Simulation summary

Within r2SCAN, against HSE06's band edges, interstitial H (Hᵢ) in ZnBeTe₂ (No. 26) is found to have a defect's donor level, below the conduction-band bottom of 1.86 eV, a defect's acceptor level, above the valence-band top of 0.60 eV, a defect's deepest level, from the nearer band edge of 0.60 eV and a formation energy of interstitial H⁺ at the valence-band top of 1.48 eV.
TlPbMn₂SeBr₅ (No. 11) was studied in r2SCAN+U+rVV10, where its formation energy equals -1.07 eV per atom.
ScAl₂N₃ (No. 156) (at 12 GPa) was studied in PET-MAD-S 1.6+D3(BJ) (machine-learned potential), where its volume equals 10.9 Å³ per atom.
Within r²SCAN, Y₃AuO₆ (No. 2) is found to have an electron density of states mass of 2.9 m_e, an effective density of conduction states at 300 K of 1.3e+20 per cm³, a distance to the next conduction band of 2.95 eV, a hole mass of 2.3 m_e, a hole density of states mass of 2.8 m_e and an effective density of valence states at 300 K of 1.2e+20 per cm³.
Within r2SCAN+rVV10, Ba₂La₄As₃O₂ (No. 139) is found to have a mean Bader charge (Ba) of 1.31 e, a mean Bader charge (La) of 1.47 e, a mean Bader charge (As) of -1.88 e and a mean Bader charge (O) of -1.43 e.
V₃Mo₂Cr₂ (No. 12) was studied in r²SCAN, where its mean Bader basin volume (V) equals 11.2 Å³, its mean Bader basin volume (Mo) equals 17.6 Å³ and its mean Bader basin volume (Cr) equals 13.1 Å³.
Within HSE, a vacancy of O next to a vacancy of O in ZrSiO4 (I41/amd) (remark: shallow levels aren't counted) is found to have a highest stable charge of 4 e and a lowest stable charge of -3 e.
Within HSE, SrMg2Sb2 (P-3m1) is found to have a calculated band gap of 1.50 eV.
MgHgS₂ (No. 160) was studied in HSE06 with spin–orbit coupling, where its undoped Seebeck coefficient with scattering by density of states (900 K) equals -917 μV/K.
Within r2SCAN+rVV10, Rb₃YU₂S₆ (No. 12) is found to have a calculated band gap with spin-orbit coupling of 0.00 eV.
Li₂AgSn₂ (No. 141) was studied in r²SCAN (remark: metallic, and in good metals electrons carry most of the heat), where its electronic thermal conductivity by Wiedemann Franz at 300 K equals 46 W/(m K), its bulk over shear modulus equals 2.08, its longitudinal sound speed equals 3.73 km/s, its transverse sound speed equals 2.02 km/s, its mean sound speed equals 2.25 km/s, its Debye temperature equals 243 K and its minimum lattice thermal conductivity equals 0.57 W/(m K).
A random mixed crystal of Gd₀.₁₂₅Y₀.₈₇₅VO₃ (No. 62) was studied in HSE, where its calculated band gap equals 2.40 eV.